the (010) Hf₂NbVN₄ surface (space group Cm) (6.2 Å thick layer) was studied in r²SCAN, where its work function equals 3.46 eV.
Within r²SCAN, the (101̄1) Zr₃Al₃C₅ surface (space group P6₃/mmc) (outermost layer Zr, subsurface C) is found to have a work function of 4.09 eV.
Within r²SCAN, the (101) surface of γ-TiCu (space group P4/nmm) (ending in Ti over Ti) is found to have a work function of 3.68 eV.
Within r²SCAN, the (111) Ni₄GeAs surface (space group Pnma) (spin-unpolarized) is found to have a work function of 4.83 eV.